First-principles data

compound, symmetry, case, experiment, theory, remark, result
monoclinic Ba6PN2F3, "C2/m, no. 12", -, -, r²SCAN+rVV10, -, energy above hull (E_hull) 61 meV per atom; E_coh 4.51 eV/atom; volumetric mass density 5.31 g cm⁻³
tetragonal NaZnP, "P4/nmm, no. 129", "aluminum incorporated on the zinc sublattice, Δμ at the growth limit of lowest defect ΔHf", -, r²SCAN with HSE06 band edges, -, formation energy in the +1 charge state with the Fermi level at the valence band maximum -0.58 eV; formation energy in the 0 charge state with the Fermi level at the valence band maximum 1.17 eV
orthorhombic Co2Si, "Pnma, no. 62", -, formation enthalpy -28 kcal/mol (298 K), AM05, -, E_form -0.6 eV/atom
CdZnTe2, Cm, "Li on Cd's site, site 2a at 0.24 0 0.74", -, r²SCAN+rVV10 with HSE06 band edges, -, (1−/0) level relative to the valence band maximum 0.04 eV; (1−/0) level's depth below the conduction band minimum 1.79 eV
tetragonal MgW4O12, "P-42m, no. 111", -, -, r²SCAN+U, has imaginary modes; without LO-TO splitting, highest optical phonon frequency at Γ 921 1/cm
GaSbSe3, Pnma, -, -, "a calculation of effective masses (r²SCAN on HSE06+D3's structure, without spin-orbit coupling)", -, depth of the highest opposite-spin valence state below the valence band maximum 0.00 eV
triclinic MgSc2WTe6, "P-1, no. 2", -, -, r²SCAN+rVV10, -, average volume per atom 28 A^3/atom
tetragonal NpPd2Si2, "I4/mmm, no. 139", -, -, r2SCAN meta-GGA, -, DOS at EF with SOC 0.58 per eV per atom
orthorhombic Fe2Ni, "Immm, no. 71", -, -, r²SCAN+SOC, -, spin magnetization 2.18 T
CsK2Ho(PO4)2, P-3m1, -, -, HSE06 hybrid DFT, -, high-frequency relative permittivity 2.62; refr. index 1.62; refractive index anisotropy (Δn) 0.017; reflectance in the transparent region below the gap 0.056; αe 18.4 Å³ per formula unit
tetragonal Mg14CdZnO16, "P4/mmm, no. 123", -, -, r2SCAN meta-GGA, -, low-frequency dielectric constant 12
tetragonal Li2ZnSiSe4, "I-4, no. 82", -, -, r2SCAN meta-GGA, -, average volume per atom 23 A^3/atom
orthorhombic Tl2CdBr3F, "Immm, no. 71", -, -, r²SCAN+rVV10, -, conduction-band effective mass 0.45 m_e
trigonal RbCdYBr6, "P312, no. 149", -, -, DFT (PBEsol), -, conduction-band effective mass 0.56 m_e
Sr2Ga2Ge, C2/m, -, -, r2SCAN meta-GGA, -, Ge 4p electron count per atom (filled states) 3.4; mean energy of the filled germanium 4p states measured from the Fermi level -2.76 eV
tetragonal MgBi2O6, "P4_2/mnm, no. 136", ε_biax = +1% in the (001) plane, -, AM05, -, average volume per atom 13 A^3/atom